First-principles data

- γ-copper(II) molybdate: r2SCAN C44 56.4 GPa, C55 45.2 GPa, C66 33.9 GPa, C14 32.2 GPa, C15 1.3 GPa, C16 -1.0 GPa
- LaNi₄In₆ intermetallic [No. 121]: r2SCAN rigidity modulus 54.4 GPa, E 137 GPa, Poisson's ratio 0.26, crystal density 8.20 g/cc, B 94.0 GPa, universal elastic anisotropy index 0.27
- ErMoO₄Cl [No. 12], antisite Er on the Mo sublattice: r2SCAN with HSE06 band edges number of unpaired electrons outside 4f shells in charge state +1 0.00, number of unpaired electrons outside 4f shells in charge state 0 1, number of unpaired electrons outside 4f shells in charge state -1 0.00, number of unpaired electrons outside 4f shells in charge state -2 1, number of unpaired electrons outside 4f shells in charge state -3 0.00
- Nb₃RuMo₄ intermetallic [No. 123]: rMS-RPBEl mean atomic volume 16.2 Å3/atom